With r2SCAN+rVV10 with HSE06 band edges, we obtain for N incorporated on the S sublattice in 1T-PtS₂ (in the growth that favours it most) an E_f(q = +1, EF = E_VBM) of 4.44 eV, an E_f(q = 0, EF = E_VBM) of 3.75 eV and an E_f(q = -1, EF = E_VBM) of 4.57 eV.